DFT results

| crystal | space group | system | experiment | theory | result |
|---|---|---|---|---|---|
| TaCoRuPt | Pmmm | - | - | r2SCAN | density of states at the Fermi level 0.45 per eV per atom |
| tetragonal Mo5Si3 | I4/mcm | - | formation enthalpy -67.8 kcal/mol, or -0.368 eV/atom (298 K) | BLYP | enthalpy of formation -0.18 eV atom⁻¹ |
| YTaIr | Imma | - | - | r2SCAN | plasma frequency ωp 4.18 eV; vF,rms 4.47 ×10⁵ m/s; bulk resistivity × electron mean free path 13.0 ×10⁻¹⁶ Ω m²; minimum plasma energy ħω_p 3.75 eV; Drude plasma energy (maximum over directions) 4.87 eV; ρλ product along the best axis 9.68 ×10⁻¹⁶ Ω m² |
| LiNbO3-type lead nickelate | - | double counting: following, bands: r2scan, kelvin: 600 | - | r2SCAN+DMFT at 600 K | share of the density of states projected onto magnetic ions at the poorer gap edge in dynamical mean-field theory (0 if there is no gap or a wide band sets it) 0.00 % |